## Zr$_3$PN (Cmcm, No. 63)
r2SCAN results
ε$_1$ at 633 nm: -1.6
absorptive part ε$_2$ of the complex permittivity for 633 nm light: 20

## CaSi(BO$_3$)$_2$ (R$\bar{3}$, No. 148), N substitutional on O
r2SCAN with HSE06 band edges results
zero-phonon line for electron capture in charge state 0: 4.31 eV
reorganization energy for electron capture by the q = 0 defect: 1.33 eV
average phonon energy for electron capture in charge state 0: 104 meV
lower limit of the Huang-Rhys parameter for electron capture at q = 0: 12.8
classical electron capture barrier for charge state 0: 1.66 eV
E$_{em}$ (radiative e⁻ capture, initial charge 0): 2.98 eV

## V$_5$P$_3$ (P6$_3$/mcm, No. 193)
r2SCAN results
Θ$_{CW}$: -96 K

## CrRh$_{12}$Pt$_3$ (P4/mmm, No. 123)
r2SCAN results
avg. spin mag. moment per Cr integration sphere: 2.57 Bohr magnetons

## Cd3Hg2S4Te (Imm2), +3% biaxial strain in the (100) plane
N12 results
E$_{strained}$ − E$_{unstrained}$: 11.27 meV per atom
mean in-plane stress σ$_∥$ (positive = tensile): 2.366 GPa

## PdAsSe (P2$_1$3, No. 198)
isotropic Eliashberg theory in r2SCAN results
T$_c$ (iso. Eliashberg, r2SCAN, incl. any SOC correction): 1.4 K

## Sc$_6$IrSn$_2$ (P$\bar{6}$2m, No. 189)
r2SCAN results
total spin magnetization with SOC: 2.42 μB per formula unit

## Zr$_2$Cu$_2$Sn (Cmmm, No. 65)
r2SCAN results
bulk modulus B$_0$: 122 GPa

## MgTa$_2$Ir$_3$Sb$_3$ (Cc, No. 9), O substitutional on Sb, Wyckoff 4a (0.27, 0.42, 0.75), at the chemical potential limit that most favors the defect
r2SCAN with HSE06 band edges results
remark: further charges may be stable
E$_{form}$ (E$_F$ at midgap): 6.00 eV

## CsCu5AuP2 (P4/mmm), compare: mixture
LDA results
LDA equilibrium volume: 17.48 A^3/atom
formation energy in the local density approximation: -0.183 eV atom⁻¹

## Y$_2$BiSe (R$\bar{3}$m, No. 166)
r2SCAN+rVV10 results
interband contribution to ε$_2$ at 0.5 eV: 15
interband contribution to ε$_2$ at 0.75 eV: 7.2
interband contribution to ε$_2$ at 1 eV: 11
interband contribution to ε$_2$ at 1.25 eV: 7.6
interband contribution to ε$_2$ at 1.5 eV: 6.8
interband contribution to ε$_2$ at 2 eV: 6.7

## L12 Fe$_3$Pt
r2SCAN+D3 results
net spin moment: 2.33 μB/atom
observed: saturation moment per atom 2.24 μB (Cu3Au type, 0 K, ordered state)

## ordered In$_{0.5}$Ga$_{0.5}$P$_{0.5}$As$_{0.5}$ (P2, No. 3), Pb substitutional on In (site 1 of 2), 1 of 6 replaced
r2SCAN results
remark: doubtful
energy of substitution: 1.58 eV

## CoAl6Si2 (P-62m)
r2SCAN results
(ρλ)_max (worst transport axis): 28.4 ×10⁻¹⁶ Ω m²

## BaCuBr3 (P21/c)
r2SCAN+rVV10 results
electron effective mass m$_e$* at 9° to [10$\bar{1}$]: 0.45 m_e
electron mass transverse to that direction: 0.42 m_e

## Au8InGe2 (C2/m)
r2SCAN results
density of states at the Fermi level with spin-orbit coupling: 0.28 per eV per atom

## FrH$_4$I$_3$ (C2/m, No. 12)
r2SCAN+rVV10 results
Bader partial charge averaged over Fr sites: 0.84 e
Bader partial charge averaged over H sites: -0.01 e
Bader partial charge averaged over I sites: -0.27 e

## NiIrPt (P4/nmm, No. 129)
r2SCAN results
net spin moment: 0.00 μB/atom

## 2H-MoS2 (P63/mmc), Mo and S on each other's sites, charge: 0
r2SCAN+rVV10 results
total energy change on exchanging the positions of two nearby atoms: 8.57 eV

## ZnBeSe$_2$ (I$\bar{4}$2d, No. 122), under +3% shear between [110] and [001]
r2SCAN results
static dielectric constant: 8.7

## Rb$_3$PaV$_2$Te$_6$ (C2/m, No. 12)
r2SCAN+rVV10 results
energy above the convex hull: 0.0 meV per atom
crystal binding energy relative to isolated atoms: 3.87 eV atom⁻¹
theoretical density: 5.67 g/cm^3
formation energy with SOC: -1.023 eV atom⁻¹

## alpha-quartz SiO$_2$ (P3$_2$21, No. 154), complex of a B substitutional on Si and a Zr substitutional on Si
PBE0 results
E$_b$ ((B$_{\mathrm{Si}}$–Zr$_{\mathrm{Si}}$)$^{0}$ formed from B$_{\mathrm{Si}}^{0}$ + Zr$_{\mathrm{Si}}^{0}$, energy cost of separating the pair): 0.47 eV
E$_b$ ((B$_{\mathrm{Si}}$–Zr$_{\mathrm{Si}}$)$^{-}$ formed from B$_{\mathrm{Si}}^{-}$ + Zr$_{\mathrm{Si}}^{0}$, energy cost of separating the pair): 0.31 eV

## KPtGe$_2$ (Cmcm, No. 63)
r2SCAN results
density of states at the Fermi level with spin-orbit coupling: 0.36 per eV per atom

## Bi$_2$CoPdO$_6$ (P2$_1$/c, No. 14)
r2SCAN+U results
energy above the convex hull: 53 meV per atom
theoretical density: 9.15 g/cm^3
formation energy with SOC: -1.029 eV atom⁻¹

## GdScBr$_6$ (C2, No. 5)
HSE06 results
calculated energy band gap: 4.20 eV

## rhombohedral RbLi2AsI6 (R-3)
r2SCAN+rVV10 results
average volume of rubidium atoms by Bader partitioning: 30.1 Å3
average volume of lithium atoms by Bader partitioning: 4.1 Å3
average volume of arsenic atoms by Bader partitioning: 18.2 Å3
average volume of iodine atoms by Bader partitioning: 49.1 Å3

## Pd$_2$Bi$_2$Te (Cmc2$_1$, No. 36)
HSE06 results
calculated energy band gap: 0.00 eV

## La$_2$Au$_3$Si (Fmmm, No. 69)
r2SCAN results
stiffness matrix element C$_{11}$: 96.9 GPa
stiffness matrix element C$_{12}$: 53.9 GPa
stiffness matrix element C$_{13}$: 61.7 GPa
stiffness matrix element C$_{22}$: 161 GPa
stiffness matrix element C$_{23}$: 98.7 GPa
stiffness matrix element C$_{33}$: 155 GPa

## Ni$_6$PtGa (P4/mmm, No. 123)
PBEsol results
bulk modulus B$_0$: 218 GPa

## Ba$_3$Yb$_2$O$_5$Te (P4/mmm, No. 123)
PBEsol+U results
remark: has imaginary modes; without LO-TO splitting
top zone-centre optical mode: 681 cm^-1

## Mg2In3CrS8 (R-3m)
r2SCAN results
net spin moment: 0.00 μB/atom

## EuIrSiN (P4/nmm)
r2SCAN results
maximum integrated spin magnetization within an atomic sphere: 6.47 Bohr magnetons